AgCuInGaTe4 in I-4, no. 82, temperature: 900, bands: hse06, carriers: holes, doping: 19 by strained cells' levels (r2SCAN, without spin-orbit coupling) => deformation potential constant for holes 2.5 eV
chalcopyrite zinc tin diphosphide by strained cells' levels (r2SCAN, without spin-orbit coupling) => deformation potential constant for holes 1.9 eV
Se5S in C2, no. 5, temperature: 600, bands: hse06, carriers: holes, doping: 19 by strained cells' levels (r2SCAN, without spin-orbit coupling) => deformation potential constant for holes 1.4 eV
β-Zr2N2S by strained cells' levels (r2SCAN, without spin-orbit coupling) => deformation potential constant for holes 0.8 eV